Simulation summary

orthorhombic Ni9S8 in No. 21 was studied in r2SCAN, where its worst-axis resistivity scaling figure of merit ρ_0 × λ equals 45.0 ×10⁻¹⁶ Ω m².
tetragonal SrMgRh in No. 139 was studied in r2SCAN, where its worst-axis resistivity scaling figure of merit ρ_0 × λ equals 36.1 ×10⁻¹⁶ Ω m².